Simulation summary

Q: What does DFT-r2SCAN give for Ag8MnHf4O4(PO4)7 in P1, triclinic (remark: the magnetic order is undecided)?
A: The total magnetic moment is 2.00 μB/formula unit.

Task: estimate the vdW-DF-C09 result for Co4AgCu in Amm2, orthorhombic (remark: another spin order may be lower).
Answer: net magnetic moment 6.70 μB/formula unit

Task: estimate the DFT-r2SCAN result for Li2SrSiO4 (lithium strontium orthosilicate) in P3_121, trigonal.
Answer: magnetic moment 0.00 μB per formula unit

Q: What does DFT-r2SCAN give for RbAmO2 in R-3m, rhombohedral?
A: The net moment m per formula unit is 6.0 μB.

Task: estimate the DFT-r2SCAN result for YCuS2 in P3m1, trigonal.
Answer: net moment 0.00 μB/formula unit

Task: estimate the DFT-PBE result for TaWMoN in P4/nmm, tetragonal.
Answer: net moment 0.00 μB/formula unit

Task: estimate the HSE06+D3 result for Cd2ZnS3 in Imm2.
Answer: total spin moment 0.00 μB/formula unit

Q: What does DFT-r2SCAN give for CrGe2 in P6222?
A: The magnetic moment is 0.00 μB per formula unit.

Q: What does DFT-HSE06 give for Fe3Pt2Ni in P4/mmm (remark: doubtful: the cells may be in different spin or electronic states, so their differences needn't come from the stated change; another spin order may be lower)?
A: The total spin moment is 11.73 μB per formula unit.

Task: estimate the DFT-PBEsol result for Pd4GeV in P-6m2, hexagonal (remark: another spin order may be lower).
Answer: net moment per formula unit 1.72 μB

Task: estimate the r2SCAN+rVV10 result for Fe3Pt2Cu in Cmmm, orthorhombic.
Answer: total magnetic moment 10.05 μB per formula unit

Q: What does r2SCAN+rVV10 give for RbNbBr6 in F-43m?
A: The net magnetic moment is 0.00 μB per formula unit.

Task: estimate the DFT-r2SCAN result for ScNb2MoC3H in P3m1, trigonal.
Answer: total magnetic moment 0.00 μB/formula unit

Q: What does DFT-r2SCAN give for ScNi3Cu2 in R3m, rhombohedral?
A: The magnetic moment is 0.00 μB/formula unit.

Task: estimate the r2SCAN+rVV10 result for NH4AmHP3O10 in P-1.
Answer: net moment m per formula unit 6.0 μB

Q: What does revTPSS give for KCrAs2O7 in C2, monoclinic (remark: another spin order may be lower)?
A: The magnetic moment is 3.00 μB/formula unit.

Task: estimate the DFT-r2SCAN result for NbMn2Fe in P4/mmm, tetragonal (remark: doubtful: it relaxed to a cell whose proportions differ from the given one's by over 8%; another spin order may be lower).
Answer: net magnetic moment 7.51 μB/formula unit

Q: What does DFT-r2SCAN give for LiClO4 (lithium perchlorate) in P-1, triclinic?
A: The net magnetic moment is 0.00 μB/formula unit.

Q: What does r2SCAN+U give for NpO2(SO4) in P2_1/c, monoclinic?
A: The net magnetic moment is 1.00 μB per formula unit.

Q: What does r2SCAN+rVV10 give for Al4Bi3As in I-42m, tetragonal?
A: The magnetic moment per formula unit is 0.00 μB.

Task: estimate the DFT-r2SCAN result for RuWO5 in P4/mmm, tetragonal (remark: another spin order may be lower).
Answer: net magnetic moment 2.18 μB per formula unit

Q: What does vdW-DF-C09 give for FeNiP in P-62m, hexagonal (remark: other calculations of this phase find no net moment)?
A: The net moment m per formula unit is 1.27 μB.

Q: What does DFT-r2SCAN give for MnGa15As15Se in Cm, monoclinic?
A: The magnetic moment is 0.00 μB per formula unit.

Q: What does DFT-r2SCAN give for BaHg2Tl2 in P4_2/mnm, tetragonal?
A: The net magnetic moment is 0.00 μB/formula unit.